With PET-MAD-S 1.6+D3(BJ) (machine-learned potential), we obtain for Cu2 I6 Te1 (No. 148) a unit cell volume (hexagonal axes) of 929.4 Å³, a number of atoms in the cell of 27 and a volume per atom of 34.42 Å³. Calculations on hydrophilite (CaCl2) with PBE yield a unit cell volume (Z = 2) of 173.7 Å³ and a volume per atom of 28.95 Å³. With OFR2, we obtain for B1 Pt1 Rh2 Y1 (No. 123) a unit cell volume (Z = 1) of 73.80 Å³. With r²SCAN+U, we obtain for orthorhombic perovskite LaCrO3 a unit cell volume of 235.8 Å³ and a number of atoms in the cell of 20. Calculations on Sc3RhGaAl2SnGe (Imm2) with PBEsol yield a unit cell volume of 646.6 Å³ and a number of formula units Z of 4. Calculations on PdICl (Pc) with r²SCAN+rVV10 yield a unit cell volume of 325.6 Å³ and a number of atoms in the cell of 12. With PBEsol, we obtain for Ba3 Cl2 Si1 (No. 71) a unit cell volume of 408.4 Å³, a number of atoms in the cell of 12 and a volume per atom of 34.04 Å³. Calculations on Al3 Au1 Co2 Zr3 (No. 189) with r²SCAN yield a unit cell volume (Z = 1) of 151.6 Å³. With r²SCAN, we obtain for Cd1 Pd2 Pt1 (No. 65) a unit cell volume (Z = 2) of 126.7 Å³ and a volume per atom of 15.84 Å³. With r²SCAN+D4, we obtain for NaCl-type ThN a unit cell volume of 137.1 Å³ and a number of formula units Z of 4. With PET-OMat-S (machine-learned potential), we obtain for Pt1 Si4 V3 (No. 6) a unit cell volume of 108.6 Å³ and a number of formula units Z of 1. Calculations on MoCrFe (R-3m) with r²SCAN yield a unit cell volume (hexagonal axes, Z = 18) of 695.5 Å³ and a volume per atom of 12.88 Å³.